Calculated properties

* Sr2ZnHfS5 [Cmc21, no. 36]: r2SCAN with spin–orbit coupling valence-band spin-splitting energy 0.00 meV, spin-splitting parameter α of the valence band 0.06 eV Å, conduction band spin-splitting energy 0.00 meV
* Ta4Pt5Sn5 [I-4, no. 82]: r2SCAN with spin–orbit coupling valence-band spin-splitting energy 21 meV, spin-splitting parameter α of the valence band 0.19 eV Å, conduction band spin-splitting energy 43 meV, spin-splitting coefficient α_CB 0.41 eV Å
* C18H18ClFeN [P-1, no. 2]: r2SCAN with spin–orbit coupling valence-band spin-splitting energy 0.00 meV, spin-splitting parameter α of the valence band 0.00 eV Å, conduction band spin-splitting energy 0.00 meV, spin-splitting coefficient α_CB 0.00 eV Å
* NaAgSrBr4 [Imma, no. 74]: r2SCAN with spin–orbit coupling valence-band spin-splitting energy 0.00 meV, spin-splitting parameter α of the valence band 0.00 eV Å, conduction band spin-splitting energy 0.00 meV, spin-splitting coefficient α_CB 0.00 eV Å
* TlAlCr2O8 [C2/m, no. 12]: r2SCAN with spin–orbit coupling valence-band spin-splitting energy 0.00 meV, spin-splitting parameter α of the valence band 0.00 eV Å, conduction band spin-splitting energy 0.00 meV, spin-splitting coefficient α_CB 0.00 eV Å
* La5Si3N9 [Cmce, no. 64]: r2SCAN with spin–orbit coupling valence-band spin-splitting energy 0.00 meV, spin-splitting parameter α of the valence band 0.00 eV Å, conduction band spin-splitting energy 0.00 meV, spin-splitting coefficient α_CB 0.00 eV Å
* RbK3(SeO4)2 [P-3m1]: r2SCAN with spin–orbit coupling valence-band spin-splitting energy 0.00 meV, spin-splitting parameter α of the valence band 0.00 eV Å, conduction band spin-splitting energy 0.00 meV, spin-splitting coefficient α_CB 0.00 eV Å
* TlH3Cl6 [R3m, no. 160]: r2SCAN with spin–orbit coupling valence-band spin-splitting energy 2 meV, conduction band spin-splitting energy 0.00 meV
* LiNbO2 [R3m, no. 160]: r2SCAN with spin–orbit coupling valence-band spin-splitting energy 0.00 meV, conduction band spin-splitting energy 0.00 meV
* C16H13N3 [P-1, no. 2]: r2SCAN with spin–orbit coupling valence-band spin-splitting energy 0.00 meV, spin-splitting parameter α of the valence band 0.00 eV Å, conduction band spin-splitting energy 0.00 meV, spin-splitting coefficient α_CB 0.00 eV Å
* NaScSiS4 [P21/m, no. 11]: r2SCAN with spin–orbit coupling valence-band spin-splitting energy 0.00 meV, spin-splitting parameter α of the valence band 0.00 eV Å, conduction band spin-splitting energy 0.00 meV, spin-splitting coefficient α_CB 0.00 eV Å
* Li2Pb2WO6 [P-3]: r2SCAN with spin–orbit coupling valence-band spin-splitting energy 0.00 meV, spin-splitting parameter α of the valence band 0.00 eV Å, conduction band spin-splitting energy 0.00 meV, spin-splitting coefficient α_CB 0.00 eV Å
* NaBaInSe3 [Cmcm, no. 63]: r2SCAN with spin–orbit coupling valence-band spin-splitting energy 0.00 meV, spin-splitting parameter α of the valence band 0.00 eV Å, conduction band spin-splitting energy 0.00 meV, spin-splitting coefficient α_CB 0.00 eV Å
* ZnScInTe3 [Cmcm, no. 63]: r2SCAN with spin–orbit coupling valence-band spin-splitting energy 0.00 meV, spin-splitting parameter α of the valence band 0.00 eV Å, conduction band spin-splitting energy 0.00 meV, spin-splitting coefficient α_CB 0.00 eV Å
* Li4SBr2 [P4122, no. 91]: r2SCAN with spin–orbit coupling valence-band spin-splitting energy 0.00 meV, conduction band spin-splitting energy 0.00 meV
* PbCdO3 [Pnma, no. 62]: r2SCAN with spin–orbit coupling valence-band spin-splitting energy 0.00 meV, spin-splitting parameter α of the valence band 0.00 eV Å, conduction band spin-splitting energy 0.00 meV, spin-splitting coefficient α_CB 0.00 eV Å
* Cs4CdCl6 [R-3c, no. 167]: r2SCAN with spin–orbit coupling valence-band spin-splitting energy 0.00 meV, spin-splitting parameter α of the valence band 0.00 eV Å, conduction band spin-splitting energy 0.00 meV, spin-splitting coefficient α_CB 0.00 eV Å
* NbSeCl3 [P2/c, no. 13]: r2SCAN with spin–orbit coupling valence-band spin-splitting energy 0.00 meV, spin-splitting parameter α of the valence band 0.00 eV Å, conduction band spin-splitting energy 0.00 meV, spin-splitting coefficient α_CB 0.00 eV Å
* IrBrF2 [C2/m, no. 12]: r2SCAN with spin–orbit coupling valence-band spin-splitting energy 0.00 meV, spin-splitting parameter α of the valence band 0.00 eV Å, conduction band spin-splitting energy 0.00 meV, spin-splitting coefficient α_CB 0.00 eV Å
* CuScSnS3 [Cmcm, no. 63]: r2SCAN with spin–orbit coupling valence-band spin-splitting energy 0.00 meV, spin-splitting parameter α of the valence band 0.00 eV Å, conduction band spin-splitting energy 0.00 meV, spin-splitting coefficient α_CB 0.00 eV Å
* Tl4WO5 [I4/m, no. 87]: r2SCAN with spin–orbit coupling valence-band spin-splitting energy 0.00 meV, spin-splitting parameter α of the valence band 0.00 eV Å, conduction band spin-splitting energy 0.00 meV, spin-splitting coefficient α_CB 0.00 eV Å
* CsAc(CO3)2 [C2/c]: r2SCAN with spin–orbit coupling valence-band spin-splitting energy 0.00 meV, spin-splitting parameter α of the valence band 0.00 eV Å, conduction band spin-splitting energy 0.00 meV, spin-splitting coefficient α_CB 0.00 eV Å
* tetragonal CsPb2Br5 [I4/mcm]: r2SCAN with spin–orbit coupling valence-band spin-splitting energy 0.00 meV, spin-splitting parameter α of the valence band 0.00 eV Å, conduction band spin-splitting energy 0.00 meV, spin-splitting coefficient α_CB 0.00 eV Å
* Na2ZnO2 [P21/c]: r2SCAN with spin–orbit coupling valence-band spin-splitting energy 0.00 meV, spin-splitting parameter α of the valence band 0.00 eV Å, conduction band spin-splitting energy 0.00 meV, spin-splitting coefficient α_CB 0.00 eV Å
* Rb3Li3As2 [R-3m]: r2SCAN with spin–orbit coupling valence-band spin-splitting energy 0.00 meV, spin-splitting parameter α of the valence band 0.00 eV Å, conduction band spin-splitting energy 0.00 meV, spin-splitting coefficient α_CB 0.00 eV Å
* Cs3Ca2Br4Cl3 [Immm, no. 71]: r2SCAN with spin–orbit coupling valence-band spin-splitting energy 0.00 meV, spin-splitting parameter α of the valence band 0.00 eV Å, conduction band spin-splitting energy 0.00 meV, spin-splitting coefficient α_CB 0.00 eV Å
* SrAu2GeSe2S2 [C2, no. 5]: r2SCAN with spin–orbit coupling valence-band spin-splitting energy 33 meV, spin-splitting parameter α of the valence band 0.26 eV Å, conduction band spin-splitting energy 6 meV, spin-splitting coefficient α_CB 0.27 eV Å
* SrMg2BiSb [P3m1, no. 156]: r2SCAN with spin–orbit coupling valence-band spin-splitting energy 0.00 meV, conduction band spin-splitting energy 0.00 meV, spin-splitting coefficient α_CB 0.29 eV Å
* La2Hf2O7 [Cmc21]: r2SCAN with spin–orbit coupling valence-band spin-splitting energy 8 meV, spin-splitting parameter α of the valence band 0.13 eV Å, conduction band spin-splitting energy 0.00 meV, spin-splitting coefficient α_CB 0.09 eV Å
* LiLaOTe [P4/nmm, no. 129]: r2SCAN with spin–orbit coupling valence-band spin-splitting energy 0.00 meV, spin-splitting parameter α of the valence band 0.00 eV Å, conduction band spin-splitting energy 0.00 meV, spin-splitting coefficient α_CB 0.00 eV Å
* Sr7W4O19 [C2/m, no. 12]: r2SCAN with spin–orbit coupling valence-band spin-splitting energy 0.00 meV, spin-splitting parameter α of the valence band 0.00 eV Å, conduction band spin-splitting energy 0.00 meV, spin-splitting coefficient α_CB 0.00 eV Å
* ordered MgTe0.5Se0.5 [R-3m, no. 166]: r2SCAN with spin–orbit coupling valence-band spin-splitting energy 0.00 meV, spin-splitting parameter α of the valence band 0.00 eV Å, conduction band spin-splitting energy 0.00 meV, spin-splitting coefficient α_CB 0.00 eV Å